Calculated properties

## Y3Ni2Cu (P4/mmm)
r²SCAN results
energy above the ground-state hull: 52 meV per atom
E_coh per atom: 4.54 eV per atom
Fermi-level density of states: 0.65 per eV per atom
unenhanced Sommerfeld coefficient γ: 9.18 mJ/(mol K²)
mass per unit volume: 6.30 g/cm³

## Ca-Pt-Cu-Ga compound CaPtCuGa2 (I-4m2)
r²SCAN results
energy above the ground-state hull: 70 meV per atom
E_coh per atom: 4.08 eV per atom
Fermi-level density of states: 0.46 per eV per atom
unenhanced Sommerfeld coefficient γ: 5.40 mJ/(mol K²)
mass per unit volume: 8.00 g/cm³
DFT+SOC formation energy: -0.602 eV per atom

## TlNiAtO6 (P312)
r2SCAN+U results
energy above the ground-state hull: 90 meV per atom
Fermi-level density of states: 0.12 per eV per atom
unenhanced Sommerfeld coefficient γ: 2.61 mJ/(mol K²)
mass per unit volume: 8.23 g/cm³
DFT+SOC formation energy: -0.524 eV per atom

## Nb-Pt compound Nb13Pt3 (Amm2)
r²SCAN results
energy above the ground-state hull: 92 meV per atom
E_coh per atom: 6.57 eV per atom
Fermi-level density of states: 0.83 per eV per atom
unenhanced Sommerfeld coefficient γ: 31.4 mJ/(mol K²)
mass per unit volume: 10.68 g/cm³
DFT+SOC formation energy: -0.280 eV per atom

## hafnium titanium phosphide (HfTi3P) (Pnma)
r²SCAN results
energy above the ground-state hull: 70 meV per atom
E_coh per atom: 5.44 eV per atom
Fermi-level density of states: 0.78 per eV per atom
unenhanced Sommerfeld coefficient γ: 9.20 mJ/(mol K²)
mass per unit volume: 6.89 g/cm³
DFT+SOC formation energy: -0.684 eV per atom

## AgAuZnAl (F-43m)
r²SCAN results
energy above the ground-state hull: 89 meV per atom
E_coh per atom: 3.01 eV per atom
Fermi-level density of states: 0.18 per eV per atom
unenhanced Sommerfeld coefficient γ: 1.68 mJ/(mol K²)
mass per unit volume: 10.5 g/cm³
DFT+SOC formation energy: -0.185 eV per atom

## La-Hf compound La7Hf (Fm-3m)
r²SCAN results
energy above the ground-state hull: 133 meV per atom
E_coh per atom: 4.10 eV per atom
Fermi-level density of states: 1.64 per eV per atom
unenhanced Sommerfeld coefficient γ: 30.96 mJ/(mol K²)
mass per unit volume: 6.97 g/cm³
DFT+SOC formation energy: 0.133 eV per atom

## V-Ni-In compound VNi12In3 (P4/mmm)
r²SCAN results
energy above the ground-state hull: 39 meV per atom
E_coh per atom: 4.33 eV per atom
Fermi-level density of states: 0.59 per eV per atom
unenhanced Sommerfeld coefficient γ: 22.2 mJ/(mol K²)
mass per unit volume: 9.39 g/cm³

## calcium rhodium iridium antimonide (Ca2RhIrSb2) (Ibam)
r²SCAN results
energy above the ground-state hull: 88 meV per atom
E_coh per atom: 4.40 eV per atom
Fermi-level density of states: 0.48 per eV per atom
unenhanced Sommerfeld coefficient γ: 6.84 mJ/(mol K²)
mass per unit volume: 7.55 g/cm³
DFT+SOC formation energy: -0.759 eV per atom

## Ti-Fe-Rh-Sn compound TiFeRhSn (F-43m)
r²SCAN results
energy above the ground-state hull: 45 meV per atom
E_coh per atom: 4.99 eV per atom
Fermi-level density of states: 0.34 per eV per atom
unenhanced Sommerfeld coefficient γ: 3.20 mJ/(mol K²)
mass per unit volume: 8.98 g/cm³
DFT+SOC formation energy: -0.479 eV per atom

## Ni-Pd-Au compound NiPd3Au4 (I4/mmm)
r²SCAN results
energy above the ground-state hull: 56 meV per atom
E_coh per atom: 3.87 eV per atom
Fermi-level density of states: 0.56 per eV per atom
unenhanced Sommerfeld coefficient γ: 10.64 mJ/(mol K²)
mass per unit volume: 15.35 g/cm³
DFT+SOC formation energy: -0.052 eV per atom

## copper titanium sulfide (CuTi3S6) (R-3)
r²SCAN results
energy above the ground-state hull: 32 meV per atom
E_coh per atom: 4.94 eV per atom
Fermi-level density of states: 0.39 per eV per atom
unenhanced Sommerfeld coefficient γ: 9.2 mJ/(mol K²)
mass per unit volume: 3.75 g/cm³

## scandium indium carbide (Sc2InC) (R-3m)
r²SCAN results
energy above the ground-state hull: 6 meV per atom
E_coh per atom: 5.20 eV per atom
Fermi-level density of states: 0.27 per eV per atom
unenhanced Sommerfeld coefficient γ: 2.60 mJ/(mol K²)
mass per unit volume: 4.86 g/cm³

## vanadium chromium germanide (V6CrGe) (Amm2)
r²SCAN results
energy above the ground-state hull: 66 meV per atom
E_coh per atom: 4.56 eV per atom
Fermi-level density of states: 1.01 per eV per atom
unenhanced Sommerfeld coefficient γ: 18.96 mJ/(mol K²)
mass per unit volume: 6.87 g/cm³

## CaPd6Ge4 (P-6m2)
r²SCAN results
energy above the ground-state hull: 0.0 meV per atom
E_coh per atom: 4.47 eV per atom
Fermi-level density of states: 0.29 per eV per atom
unenhanced Sommerfeld coefficient γ: 7.6 mJ/(mol K²)
mass per unit volume: 8.92 g/cm³

## Ag2NbF8 (C2/m)
r2SCAN+rVV10 results
energy above the ground-state hull: 41 meV per atom
E_coh per atom: 4.25 eV per atom
Fermi-level density of states: 0.11 per eV per atom
unenhanced Sommerfeld coefficient γ: 2.9 mJ/(mol K²)
mass per unit volume: 4.88 g/cm³